Compound	Symmetry	Functional	Remark	Total magnetic moment per formula unit [μB]
La$_{2}$MnZnAs$_{2}$S$_{2}$	No. 115	PBEsol+SOC	-	0.00
CsRh$_{2}$S$_{2}$	No. 139	DFT-r2SCAN	the magnetic order is undecided	1.40
indium(III) molybdate (In$_{2}$Mo$_{3}$O$_{12}$)	No. 60	r2SCAN+U	-	0.00
In$_{7}$Si$_{8}$O$_{16}$Se$_{7}$	No. 174	r2SCAN+rVV10	-	0.00
AuRuO$_{2}$	No. 31	DFT-r2SCAN	-	0.00
W$_{9}$Al$_{2}$Si	No. 131	DFT-r2SCAN	-	0.00
CsAuPb$_{4}$	No. 140	DFT-r2SCAN	-	0.00
Cs$_{2}$CoF$_{5}$	No. 123	DFT-HSE06	-	0.00
Al$_{2}$Ti$_{2}$SnGeSiO$_{13}$	No. 143	DFT-r2SCAN	-	0.00
CaLaGa$_{3}$OS$_{6}$	No. 4	DFT-r2SCAN	-	0.00
NaTlFe2O4	C2	DFT-PBEsol	-	0.00
Li$_{2}$VMo$_{3}$N$_{6}$	No. 8	DFT-PBEsol	-	1.01
Ga$_{2}$SiTe	No. 122	DFT-r2SCAN	-	0.00
Ni$_{6}$SiGa	No. 123	vdW-DF-C09	-	0.00
Pt$_{3}$Ge$_{2}$	No. 63	DFT-r2SCAN	-	0.00
Cs4K2(O2)3	Amm2	DFT-r2SCAN	-	0.00